InAlN2 (P3m1) / r2SCAN+D3(BJ) / conventional cell volume: 51.21 Å³ / number of atoms in the cell: 4
silicon(IV) oxide (Pccn) / DFT (PBEsol) / unit cell volume: 335.0 Å³ / number of atoms in the cell: 24
Cd3Sc2O6 (R3m) / DFT-LDA / unit cell volume (hexagonal axes, 33 atoms): 453.0 Å³ / volume per atom: 13.73 Å³
HfZr3O8 (I-42m) / PET-OMAD-S (machine-learned potential) / unit cell volume: 264.7 Å³ / number of formula units Z: 2
In6PAs5 (P3m1) / MACE-MPA-0 (machine-learned potential) / unit cell volume (Z = 1): 350.0 Å³ / volume per atom: 29.17 Å³
Cu2O (Cmcm) / DFT (PBEsol) / unit cell volume (Z = 4): 153.4 Å³
Co5Ru2Si (Pbam) / r2SCAN meta-GGA / unit cell volume (16 atoms): 188.6 Å³ / volume per atom: 11.79 Å³
sodium lutetium sulfide (R-3m) / PBE0 / unit cell volume (hexagonal axes, Z = 3): 261.7 Å³